Calculations on a Tb interstitial (Tb_i) in M-type terbium tantalate (in the growth that favours it most) with r2SCAN with HSE06 band edges (remark: further charges may be stable) yield a defect formation energy with E_F halfway between the VBM and CBM of 2.54 eV.

With r2SCAN+rVV10 with HSE06 band edges, we obtain for H at an interstitial site (H_i) in tetragonal cesium lithium mercury telluride CsLiHgTe2 in I-4m2 (in the growth that favours it most) a defect formation energy with E_F halfway between the VBM and CBM of 1.55 eV.

Calculations on a Mg monovacancy (v_Mg) in rhombohedral magnesium orthovanadate (Mg3V2O8) in R-3m (in the growth that favours it most) with r2SCAN with HSE06 band edges (remark: further charges may be stable) yield a defect formation energy with E_F halfway between the VBM and CBM of 2.31 eV.

Calculations on F replacing Se (F_Se) in tetragonal copper gallium aluminum selenide Cu2GaAlSe4 in I-42m (in the growth that favours it most) with r2SCAN with HSE06 band edges yield a defect formation energy with E_F halfway between the VBM and CBM of 2.19 eV.

With r2SCAN with HSE06 band edges, we obtain for La on Ca's site in CaGeO3 in I41/a (site 8e at 0 0.25 0.37, in the growth that favours it most) a defect formation energy with E_F halfway between the VBM and CBM of -0.48 eV.

With r2SCAN+rVV10 with HSE06 band edges, we obtain for Zr replacing Sc (Zr_Sc) in orthorhombic scandium indium sulfide ScInS3 in Cmc21 (in the growth that favours it most) a defect formation energy with E_F halfway between the VBM and CBM of 0.16 eV.

With r2SCAN with HSE06 band edges, we obtain for H at an interstitial site (H_i) in orthorhombic tantalum nickel sulfide Ta2Ni3S8 in Pbam (in the growth that favours it most) (remark: further charges may be stable) a defect formation energy with E_F halfway between the VBM and CBM of 0.81 eV.

With r2SCAN with HSE06 band edges, we obtain for Br replacing Se (Br_Se) in monoclinic FeSbSe in P21/c (in the growth that favours it most) a defect formation energy with E_F halfway between the VBM and CBM of 1.24 eV.

Calculations on a S monovacancy (V_S) in tetragonal Nd2Ti2O5S2 in I4/mmm (in the growth that favours it most) with r2SCAN with HSE06 band edges (remark: further charges may be stable) yield a defect formation energy with E_F halfway between the VBM and CBM of 0.02 eV.

With r2SCAN with HSE06 band edges, we obtain for Sc replacing Si (Sc_Si) in zinc-blende silicon carbide (in the growth that favours it most) (remark: further charges may be stable) a defect formation energy with E_F halfway between the VBM and CBM of 3.36 eV.

Calculations on Mg replacing Dy (Mg_Dy) in rhombohedral potassium dysprosium sulfide KDyS2 in R-3m (in the growth that favours it most) with r2SCAN+rVV10 with HSE06 band edges yield a defect formation energy with E_F halfway between the VBM and CBM of 0.18 eV.

Calculations on N replacing O (N_O) in tetragonal strontium scandium oxide Sr3Sc2O6 in I4/mmm (site 4e at 0 0 0.3, in the growth that favours it most) with r2SCAN with HSE06 band edges (remark: further charges may be stable) yield a defect formation energy with E_F halfway between the VBM and CBM of 1.72 eV.